Computed values

AlGeHSr (P3m1, no. 156); DFT (PBE); unit cell volume (Z = 1) 80.01 Å³; volume per atom 20.00 Å³
cubic O3Sb2; r2SCAN0; unit cell volume 1436 Å³; number of formula units Z 16
GeN2Na2 (I4/mmm, no. 139); HSE06 hybrid DFT; unit cell volume 165.3 Å³; number of atoms in the cell 10
AlAs; MACE-MPA-0 (machine-learned potential); unit cell volume 187.0 Å³; number of formula units Z 4
HfN3Zr2 (P-6m2, no. 187); DFT-LDA; unit cell volume (Z = 2) 137.3 Å³; volume per atom 11.44 Å³
RuV5W4 (P4/mmm, no. 123); DFT (PBEsol); unit cell volume (Z = 1) 139.7 Å³
F5GeIn (Immm, no. 71); r2SCAN meta-GGA; unit cell volume 230.0 Å³; number of atoms in the cell 14
Ca4GeTeSe4 (I4/m); N12; unit cell volume (20 atoms) 516.1 Å³; volume per atom 25.80 Å³
CdCuO2 (P-4m2, no. 115); DFT (PBE); unit cell volume 48.76 Å³; number of atoms in the cell 4
Ca5Pd6Si6 (Im-3m, no. 229); r2SCAN meta-GGA; unit cell volume (34 atoms) 654.5 Å³; volume per atom 19.25 Å³
La2CuGaO6 (R-3); r2SCAN meta-GGA; unit cell volume (hexagonal axes, Z = 3) 351.9 Å³; volume per atom 11.73 Å³
Ni2P2Zr (P-3m1, no. 164); PET-OMat-S (machine-learned potential); unit cell volume 72.39 Å³; number of atoms in the cell 5; volume per atom 14.48 Å³
AuCd2InSe4 (I-42m); DFT (PBEsol); unit cell volume 443.1 Å³; number of formula units Z 2
AlGe2Pd6 (P-62m, no. 189); DFT (PBE); unit cell volume 138.1 Å³; number of formula units Z 1
C5MoSi4 (P3m1, no. 156); DFT (PBEsol); unit cell volume 108.1 Å³; number of atoms in the cell 10
O4PbSr2 (Pbam, no. 55); r2SCAN meta-GGA; unit cell volume (14 atoms) 219.7 Å³; volume per atom 15.69 Å³